First-principles data

DFT (r2SCAN) run on Ti4MnN5 in I4/m, no. 87 finished: shortest Ti–N distance = 2.10 Å, shortest Mn–N distance = 2.11 Å
r²SCAN+U run on InMnKF6 in P-31c, no. 163 finished: shortest In–F distance = 2.09 Å, shortest Mn–F distance = 2.13 Å, shortest K–F distance = 2.68 Å
DFT (r2SCAN) run on Cr2SrK2O8 in R-3m, no. 166 finished: shortest Cr–O distance = 1.63 Å, shortest Sr–O distance = 2.60 Å, shortest K–O distance = 2.64 Å
DFT (r2SCAN) run on WIn6O12 in R-3, no. 148 finished: shortest W–O distance = 1.93 Å, shortest In–O distance = 2.07 Å
DFT (r2SCAN) run on Co3TaTi2 in Imma, no. 74 finished: shortest Ti–Co distance = 2.58 Å, shortest Ta–Co distance = 2.63 Å
r²SCAN+rVV10 run on Np2CsS5 in Immm, no. 71 finished: shortest Np–S distance = 2.63 Å, shortest Cs–S distance = 3.44 Å
r²SCAN+rVV10 run on TlPCl3 in P-1 finished: shortest P–Cl distance = 2.06 Å, shortest Tl–Cl distance = 2.99 Å
r²SCAN+rVV10 run on BiSb (bismuth antimonide) in Imm2, no. 44 finished: shortest Bi–Sb distance = 2.97 Å
DFT (r2SCAN) run on Ga3Au4MnCa2 in P-4m2, no. 115 finished: shortest Au–Ga distance = 2.50 Å, shortest Mn–Au distance = 2.65 Å, shortest Ca–Ga distance = 3.30 Å
DFT (r2SCAN) run on Sr2Ge (distrontium germanide) in P63/mmc, no. 194 finished: shortest Sr–Ge distance = 3.13 Å, distance between nearest strontium atoms = 3.66 Å
DFT (r2SCAN) run on OsLiCsH6 in Cm, no. 8 finished: shortest Os–H distance = 1.65 Å, shortest Li–H distance = 1.88 Å, shortest Cs–H distance = 2.89 Å
DFT (r2SCAN) run on CoFeW in Imma, no. 74 finished: shortest Fe–Co distance = 2.36 Å, distance between nearest iron atoms = 2.36 Å, shortest W–Fe distance = 2.75 Å
r²SCAN+rVV10 run on Bi3AuPd4Ba2 in P-4m2, no. 115 finished: shortest Pd–Bi distance = 2.73 Å, shortest Pd–Au distance = 2.74 Å, shortest Ba–Au distance = 3.57 Å
DFT (r2SCAN) run on InZnTlF6 in Imma, no. 74 finished: shortest Zn–F distance = 1.95 Å, shortest In–F distance = 2.07 Å, shortest Tl–F distance = 2.53 Å
DFT (r2SCAN) run on PtNiSc2C in P4/mmm, no. 123 finished: shortest Ni–C distance = 1.79 Å, shortest Sc–C distance = 2.28 Å, shortest Sc–Pt distance = 2.90 Å
DFT (r2SCAN) run on PaCeAsN2 in I4mm, no. 107 finished: shortest Pa–N distance = 2.21 Å, shortest Ce–N distance = 2.32 Å, shortest Ce–As distance = 3.30 Å
DFT (r2SCAN) run on SnPdCu2Se4 in I-42m, no. 121 finished: shortest Cu–Se distance = 2.39 Å, shortest Pd–Se distance = 2.48 Å, shortest Sn–Se distance = 2.61 Å
DFT (r2SCAN) run on MgGaBO4 in Cmcm finished: shortest B–O distance = 1.46 Å, shortest Ga–O distance = 1.84 Å, shortest Mg–O distance = 2.06 Å
DFT (r2SCAN) run on PdLaSi3 in P2/m, no. 10 finished: distance between nearest silicon atoms = 2.34 Å, shortest Pd–Si distance = 2.40 Å, shortest La–Si distance = 3.13 Å
r²SCAN+U run on PuPtRa2O6 in Fm-3m, no. 225 finished: shortest Pt–O distance = 2.04 Å, shortest Pu–O distance = 2.21 Å, shortest Ra–O distance = 3.01 Å
DFT (r2SCAN) run on SnCuCo2Ge in Pmma, no. 51 finished: shortest Co–Ge distance = 2.30 Å, distance between nearest copper atoms = 2.49 Å, shortest Co–Sn distance = 2.58 Å
r²SCAN+rVV10 run on C13H18O2 in P-1 finished: shortest C–H distance = 1.08 Å, shortest C–O distance = 1.22 Å, distance between nearest carbon atoms = 1.33 Å
DFT (r2SCAN) run on NiCe2O2Se2 in P-4m2, no. 115 finished: shortest Ni–Se distance = 2.33 Å, shortest Ce–O distance = 2.35 Å
r²SCAN+rVV10 run on Y3Ag4AlS8 in C2/m finished: shortest Al–S distance = 2.41 Å, shortest Ag–S distance = 2.51 Å, shortest Y–S distance = 2.69 Å